Ta2MoSi6 [C222] was studied in PET-OMAD-S (machine-learned potential), where its cell volume V (Z = 2) equals 251.3 Å³ and its volume per atom equals 13.96 Å³. Within PET-OMAD-S (machine-learned potential), Au2PbPSb [Amm2] is found to have a cell volume V of 501.9 Å³ and a number of formula units Z of 4. Within r2SCAN meta-GGA, Ru1 Si1 [F-43m] is found to have a cell volume V (Z = 4) of 147.4 Å³ and a volume per atom of 18.42 Å³. Within r2SCAN meta-GGA, Ho1 Tl1 [Pm-3m] is found to have a cell volume V of 52.98 Å³, a number of atoms in the cell of 2 and a volume per atom of 26.49 Å³. Within PET-OMat-S (machine-learned potential), C2 Ge1 Si3 [Imm2] is found to have a cell volume V (12 atoms) of 160.2 Å³ and a volume per atom of 13.35 Å³. chalcopyrite CuGaSe<sub>2</sub> [I-42d] was studied in DFT (PBE), where its cell volume V equals 362.2 Å³ and its number of atoms in the cell equals 16. La1 Ni1 Sb2 [P4/nmm] was studied in r2SCAN meta-GGA, where its cell volume V (Z = 2) equals 197.2 Å³. CrB-type YSi was studied in PET-MAD-S 1.6 (machine-learned potential), where its cell volume V equals 174.0 Å³, its number of atoms in the cell equals 8 and its volume per atom equals 21.75 Å³. Within DFT (PBEsol), Si1 Sn1 [Cm] is found to have a cell volume V of 319.0 Å³ and a number of formula units Z of 6. Ag2GeTe2O [Cmc21] was studied in r²SCAN+rVV10, where its cell volume V (Z = 4) equals 610.0 Å³ and its volume per atom equals 25.42 Å³. Cs1 Nb1 O3 [P2<sub>1</sub>/c] was studied in r2SCAN meta-GGA, where its cell volume V (40 atoms) equals 759.6 Å³. Within CHGNet 0.3.0 (machine-learned potential), Se1 Zn1 [R3m] is found to have a cell volume V (hexagonal axes) of 426.7 Å³ and a number of formula units Z of 9. In2 Pd3 Sc2 [R-3m] was studied in r²SCAN+SOC, where its cell volume V (hexagonal axes) equals 402.4 Å³ and its number of formula units Z equals 3. Within MACE-MPA-0 (machine-learned potential), A15 V<sub>3</sub>Ge [Pm-3n] is found to have a cell volume V of 105.2 Å³ and a number of formula units Z of 2. D03 Ti<sub>3</sub>Nb was studied in r2SCAN meta-GGA, where its cell volume V equals 283.5 Å³ and its number of formula units Z equals 4. Within r2SCAN meta-GGA, Al2 In4 Sr3 [C2/m] is found to have a cell volume V of 524.7 Å³ and a number of formula units Z of 2. Within MACE-MPA-0 (machine-learned potential), Al1 B4 W1 [P6/mmm] is found to have a cell volume V (6 atoms) of 52.69 Å³ and a volume per atom of 8.781 Å³. Within DFT-LDA, Al3 As8 Ga5 [P3m1] is found to have a cell volume V of 355.9 Å³ and a number of atoms in the cell of 16. rock-salt HfC was studied in PBEsol, at 300 K with vibrations, on the crystal relaxed again in that, where its cell volume V (8 atoms) equals 98.56 Å³ and its volume per atom equals 12.32 Å³. Within revPBE0, Hg3 Mg1 Te4 [Amm2] is found to have a cell volume V of 569.1 Å³ and a number of formula units Z of 2. B2 ZrRu [Pm-3m] was studied in DFT (PBE), where its cell volume V (2 atoms) equals 35.04 Å³ and its volume per atom equals 17.52 Å³. 2H-CuAlO<sub>2</sub> [P6<sub>3</sub>/mmc] was studied in MACE-MPA-0 (machine-learned potential), where its cell volume V equals 82.54 Å³, its number of formula units Z equals 2 and its volume per atom equals 10.32 Å³. Within r2SCAN meta-GGA, Cd1 Na2 Se2 Si1 Te2 [C2] is found to have a cell volume V (16 atoms) of 453.9 Å³. Within SevenNet-l3i5 (machine-learned potential), Al2 As1 Ga1 N4 [P-42m] is found to have a cell volume V (8 atoms) of 96.07 Å³.